Calculated properties

Calculations on the tin–vacancy complex (Sn_Ga–V_In) in monoclinic indium gallium zinc oxide (InGaZnO4) (P2/m) (an ordered alloy) with hybrid DFT (HSE06) (remark: Sn_Ga–v_In(+2) can rearrange into a lower defect; the host may rearrange around Sn_Ga–v_In(+2); a lower state of Sn_Ga–v_In(+2) may be missing; Sn_Ga–v_In can rearrange into a lower defect; shallow levels aren't counted) yield a max. stable charge state of 2 e.

With r2SCAN shifted to the HSE06 gap, we obtain for Ti2VSe4 (C2/m) a long-wavelength index of refraction of 4.11, an optical permittivity ε_opt of 16.9, a real part of the complex refractive index at 589 nm of 3.49, an optical birefringence (λ → ∞) of 0.880, a birefringence at 589 nm of 1.600 and an absorption threshold for vertical transitions at α = 1 μm⁻¹ of 1.15 eV.

With DFT (r2SCAN), we obtain for orthorhombic La6Ag5In (Cmmm) an atomic volume of 28.3 A^3/atom.

Calculations on electrons in tetragonal LaInOSe2 (P4/nmm) with HSE06 with spin–orbit coupling yield a Seebeck coefficient (1e+18 cm⁻³ doping, 900 K) of -675 μV/K, a Seebeck coefficient (1e+19 cm⁻³ doping, 900 K) of -478 μV/K, a Seebeck coefficient (1e+20 cm⁻³ doping, 900 K) of -288 μV/K and a Seebeck coefficient (1e+21 cm⁻³ doping, 900 K) of -145 μV/K.

With SevenNet-0 (machine-learned potential), we obtain for Heusler FeCo2Ge (Fm-3m) (+2.4% uniaxial strain along [110]) an atomic volume of 11.8 A^3/atom.

Calculations on orthorhombic Gd2TiO5 (210) (outermost layer 3 O, subsurface O) with DFT (r2SCAN) yield a surface energy per unit area of 0.88 J m⁻².

With DFT (r2SCAN), we obtain for tetragonal Sr2RhAu3Ge4 (P-4m2) an ε″ (interband, 3 eV) of 8.3 and an ε″ (interband, 5 eV) of 7.0.

Calculations on orthorhombic Cr3Pt13 (Amm2) (on the lattice of Cr3Ir13) with DFT (r2SCAN) yield a calculated electronic band gap of 0.00 eV.